Calculated properties

CaZn(CO3)2 (space group R-3) by Boltzmann equation in r2SCAN -> proportion of κL due to wave-like phonon tunnelling at room temperature (Boltzmann equation, r2SCAN) 10.21 %, ratio of κL in the most conductive direction to that in the least conductive at room temperature (Boltzmann transport, r²SCAN) 1.16, κ_lat along the lowest-conductivity axis (T = 300 K, BTE, r²SCAN) 3.87 W m⁻¹ K⁻¹, mean relative spectral width of the phonon modes at room temperature from Boltzmann transport theory at the r²SCAN level 2.87 %, isotropic average of the lattice thermal conductivity at room temperature at the r2SCAN level 4.3 W m⁻¹ K⁻¹
(001)-oriented Hf4ScN4 surface (space group No. 87), 9.0 Å film by DFT (PBEsol) -> density of electronic states g(E) within roughly 0.2 eV on either side of the Fermi level 0.421 states/eV per atom
ThLaN2I (space group No. 11) by r2SCAN+rVV10 -> avg. Bader vol. (La) 22.4 Å³, avg. Bader vol. (Th) 22.5 Å³, avg. Bader vol. (N) 16.7 Å³, avg. Bader vol. (I) 49.4 Å³
AlCuNiZr (space group No. 186) by DFT (LDA) -> density of electronic states g(E) within roughly 0.2 eV on either side of the Fermi level 0.575 states/eV per atom
IrFe8 (space group No. 139) by DFT (r2SCAN) -> frequency of the lowest Γ-point optical mode 110 cm-1, maximum zone-center phonon frequency without the nonanalytic correction 333 cm-1
CsK2Ho(PO4)2 (space group P-3m1), O vacancy, site 2d at 1/3 2/3 0.92, in the growth that favours it most by r2SCAN with HSE06 band edges (remark: further charges may be stable) -> formation energy at the VBM for charge state +2 -3.33 eV, formation energy at the VBM for charge state +1 -1.87 eV, formation energy at the VBM for charge state 0 0.65 eV
Ti2Co5Al3 (space group R-3m) by DFT (r2SCAN) -> formation energy per atom -0.6 eV per atom
Mn2LaCaO6 (space group No. 11) by r2SCAN+U -> saturation magnetization 0.72 T, P(EF) 100 %
NaScB4H16 (space group No. 63) by DFT (r2SCAN) -> ΔE_hull 0.0 meV atom⁻¹, cohesion energy 3.36 eV per atom, volumetric mass density 0.99 g cm⁻³
Al2Pd7Ca3 (space group No. 166) by DFT (r2SCAN) -> modulus of rigidity (G) 41.9 GPa, Young's modulus 111 GPa, Poisson's ratio 0.32, volumetric mass density 6.92 g cm⁻³, bulk modulus 103 GPa, Ranganathan–Ostoja-Starzewski anisotropy index 0.45
ZrS3/WSi2N4 vdW heterojunction by HSE06 with r2SCAN's spin-orbit shift -> computed band gap Eg of WSi2N4 2.730 eV, computed band gap Eg of ZrS3 2.013 eV
Th3AsN3 (space group R-3) by DFT (r2SCAN) -> energy spacing of the two uppermost valence bands 0.00 eV
C9H13N3OSSn (space group P21) by hybrid DFT (HSE06) -> computed band gap 3.0 eV
Al3Au5 (space group No. 123) by DFT (r2SCAN) -> free-carrier plasma energy without interband screening 6.69 eV, minimum unscreened plasma energy over polarizations 4.29 eV, lowest plasmon energy 15.44 eV, plasmonic figure of merit −ε′/ε″ at 633 nm 0.41, absorptance averaged over the solar spectrum in the opaque limit 30 %, light transmittance τv of a 10 nm layer 22 %
haydeeite (Cu3MgO6H6Cl2) by vdW-DF3-opt2 -> computed direct gap Eg^dir 0.90 eV
cotunnite (PbCl2) (space group No. 62), n-type conduction by HSE06 + SOC -> Seebeck coefficient (1e+18 cm⁻³ doping, 600 K) -769 μV K⁻¹, Seebeck coefficient (1e+19 cm⁻³ doping, 600 K) -570 μV K⁻¹, Seebeck coefficient (1e+20 cm⁻³ doping, 600 K) -373 μV K⁻¹, Seebeck coefficient (1e+21 cm⁻³ doping, 600 K) -180 μV K⁻¹
Li3LaBi2 (space group P-3m1) by DFT (r2SCAN) -> Bi NQCC (absolute value) 33.5 MHz, highest nuclear quadrupole resonance frequency of bismuth 5.58 MHz
CoFe2Si (space group No. 216), on the lattice of Fe2CoGe by DFT (r2SCAN) -> lowest ω_opt(Γ) (< 0 if imaginary) 233.3 cm-1
MgSnAsP (space group I212121) by r2SCAN+rVV10 shifted to the HSE06 gap -> computed energy difference ΔE (absorption onset minus band gap) 0.08 eV, E_onset (direct absorption, α = 10/μm) 2.54 eV, direct optical absorption coefficient α at λ = 589 nm 3.8 per μm, ideal solar conversion efficiency of a 0.5 micron thick PV cell without phonon-assisted absorption 25.6 %
Sr2Ag6Zn3 (space group R-3c) by DFT (r2SCAN) -> Re(ε) at 633 nm -14, optical dielectric constant (imaginary part, 633 nm) 13
CaIrO3 (space group Cmcm), (010) surface by DFT (r2SCAN) -> work function Φ 1.2 eV
SnAl4Pt3La2 (space group No. 115) by DFT (r2SCAN) -> intraband plasma frequency 3.96 eV, square root of the mean-square Fermi velocity 4.73 ×10⁵ m/s, λ × ρ0 16.2 ×10⁻¹⁶ Ω m², ħω_p,min 2.09 eV, maximum plasma frequency 4.62 eV, ρλ along the most favorable axis 12.2 ×10⁻¹⁶ Ω m²
MoCr2C (space group Cmcm) by DFT (r2SCAN) -> electric field gradient Vzz at Mo -4.58 ×10²¹ V/m², Mo quadrupolar asymmetry parameter ηQ 0.90, Mo NQCC (absolute value) 2.44 MHz, highest nuclear quadrupole resonance frequency of molybdenum 0.656 MHz, electric field gradient Vzz at Cr -1.64 ×10²¹ V/m², Cr quadrupolar asymmetry parameter ηQ 0.44
Nb2PtTe6 (space group C2/m) by r2SCAN+rVV10 -> magnetic moment 0.0 μ_B/atom
LuNaS2 (space group No. 166), N(S) by r2SCAN with HSE06 band edges -> number of unpaired electrons in the +2 charge state 1, number of unpaired electrons in the +1 charge state 0.00, number of unpaired electrons in the 0 charge state 1, number of unpaired electrons in the -1 charge state 0.00
Pt2Mg4LaSr (space group No. 38) by DFT (r2SCAN) -> ρλ along the worst axis 35.0 ×10⁻¹⁶ Ω m²
Ba3VBS7 (space group Pnma) by r2SCAN+rVV10 -> energy spacing of the two uppermost valence bands 0.00 eV
Ag4HgGe2S7 (space group Cc), (010) surface by r2SCAN+rVV10 -> surface energy per unit area 0.5 J/m^2
CuAlGeS4 (space group I-4), Sb on Ge's site by r2SCAN with HSE06 band edges -> transition level ε(+1/0) measured from the VBM 1.36 eV, donor ionization energy (+1/0) 1.61 eV, acceptor ionization energy (0/-1) 1.73 eV, transition level ε(0/-1) measured down from the CBM 1.24 eV
Mn3(BO3)2 (space group Pnnm) by DFT (r2SCAN) (remark: without scattering by spins) -> phononic thermal conductivity κph parallel to the crystallographic a axis at room temperature from the BTE at the r2SCAN level 3.82 W m⁻¹ K⁻¹, phonon thermal conductivity along b at room temperature from r²SCAN Boltzmann transport calculations 3.90 W m⁻¹ K⁻¹, lattice thermal conductivity κL in the c direction at room temperature from the phonon BTE with the r2SCAN functional 3.48 W m⁻¹ K⁻¹, κL (avg., isotopically pure, 300 K, r2SCAN-BTE) 3.85 W m⁻¹ K⁻¹, phonon thermal conductivity κph in the direction where it is highest, from the Boltzmann equation with r2SCAN at room temperature 3.90 W m⁻¹ K⁻¹
MoBaF6 (space group No. 148) by DFT (r2SCAN) -> average volume per atom 24 Å³ per atom
CuYO3 (space group No. 12), no spin by DFT (r2SCAN) -> average volume per atom 12 Å³ per atom